1. P42/mnm Ti2N(210) on F-43m AlAs(110): r2SCAN+rVV10 shortest nearest-neighbor distance across the interface 1.94 Å, interfacial dipole shift -0.46 eV
2. orthorhombic Ba2ZnAs2(010) with a trigonal Zr5Te6(11-20) overlayer: r2SCAN+rVV10 shortest nearest-neighbor distance across the interface 2.78 Å, interfacial dipole shift 1.77 eV
3. Im-3m Cr(110) on F-43m SiC(110): r2SCAN+rVV10 shortest nearest-neighbor distance across the interface 2.15 Å, interfacial dipole shift -0.463 eV
4. Fm-3m Al(111) on Cm B4C(010): r2SCAN+rVV10 shortest nearest-neighbor distance across the interface 1.99 Å, interfacial dipole shift 0.0119 eV
5. monoclinic TaON(11-1) with a tetragonal WSi2(001) overlayer: r2SCAN+rVV10 shortest nearest-neighbor distance across the interface 1.71 Å, interfacial dipole shift 0.136 eV
6. Pnnm CaBr2(110) on R-3m B(10-11): r2SCAN+rVV10 shortest nearest-neighbor distance across the interface 2.01 Å
7. cubic Si(111) with a cubic NaF(100) overlayer: r2SCAN+rVV10 shortest nearest-neighbor distance across the interface 1.74 Å
8. P-6m2 TaN(11-20) on P212121 ZnO2H2(001): r2SCAN+rVV10 shortest nearest-neighbor distance across the interface 2.02 Å, interfacial dipole shift 0.773 eV
9. Fm-3m Al(110) on Pbam PbZrO3(001): r2SCAN+rVV10 shortest nearest-neighbor distance across the interface 1.86 Å, interfacial dipole shift 1.87 eV
10. cubic LaPb3(100) with an orthorhombic Pd7Se4(010) overlayer: r2SCAN+rVV10 shortest nearest-neighbor distance across the interface 2.63 Å
11. orthorhombic Sr3As4(010) with a β′-NbRu(111) overlayer: r2SCAN+rVV10 shortest nearest-neighbor distance across the interface 2.48 Å, interfacial dipole shift 1.41 eV
12. trigonal Ag2BaS2(0001) with a TaN(10-11) (P-6m2) overlayer: r2SCAN+rVV10 shortest nearest-neighbor distance across the interface 2.58 Å, interfacial dipole shift 0.93 eV
13. PuBr3-type DyCl3(010) with a cubic AuZn(111) overlayer: r2SCAN+rVV10 shortest nearest-neighbor distance across the interface 2.96 Å, interfacial dipole shift 0.52 eV
14. rhombohedral Ba2BiSbO6(11-20) with an orthorhombic Sr3P4(100) overlayer: r2SCAN+rVV10 shortest nearest-neighbor distance across the interface 1.63 Å
15. Pnnm NiSb2(010) on P-3m1 Ba5Ta4O15(0001): r2SCAN+rVV10 shortest nearest-neighbor distance across the interface 2.88 Å, interfacial dipole shift 1.41 eV
16. monoclinic TaON(100) with a tetragonal MoO2(100) overlayer: r2SCAN+rVV10 shortest nearest-neighbor distance across the interface 2.02 Å, interfacial dipole shift 0.49 eV
17. tetragonal AlInAs2(100) [zincblende (110)] with a hexagonal TaSi2(0001) overlayer: r2SCAN+rVV10 shortest nearest-neighbor distance across the interface 2.39 Å, interfacial dipole shift -0.40 eV
18. skutterudite IrSb3(110) with a tetragonal WSi2(001) overlayer: r2SCAN+rVV10 shortest nearest-neighbor distance across the interface 2.25 Å
19. P-31m Ta2N(10-10) on F-43m CuCl(110): r2SCAN+rVV10 shortest nearest-neighbor distance across the interface 2.10 Å, interfacial dipole shift -0.14 eV
20. Pm-3m YPt3(100) on C2/m Y2Si2O7(110): r2SCAN+rVV10 shortest nearest-neighbor distance across the interface 2.30 Å, interfacial dipole shift 0.55 eV
21. foordite SnNb2O6(001) with a SiO2(101) (I-42d) overlayer: r2SCAN+rVV10 shortest nearest-neighbor distance across the interface 1.63 Å
22. C2/c Ta6S(001) on Im-3 CoSb3(110): r2SCAN+rVV10 shortest nearest-neighbor distance across the interface 2.42 Å
23. F-43m SiC(100) on P-421m AgYTe2(001): r2SCAN+rVV10 shortest nearest-neighbor distance across the interface 2.15 Å
24. orthorhombic LaFeO3(100) with a cubic Cu3TaS4(110) overlayer: r2SCAN+rVV10 shortest nearest-neighbor distance across the interface 1.94 Å